Ru<sub>2</sub>FeSi [Fm-3m, #225] by DFT-r2SCAN -> volume of the unit cell 202.4 Å³, number of formula units Z 4, volume per atom 12.65 Å³
magnesium orthogermanate [Imma, #74] by DFT-r2SCAN -> volume of the unit cell (28 atoms) 289.0 Å³
Ra<sub>3</sub>GaN<sub>3</sub> [P6<sub>3</sub>/m, #176] by DFT-r2SCAN -> volume of the unit cell 353.6 Å³, number of atoms in the cell 14
Ga<sub>4</sub>AlSb<sub>5</sub> [I-4m2, #119] by PET-MAD-S 1.6 (machine-learned potential) -> volume of the unit cell (20 atoms) 580.8 Å³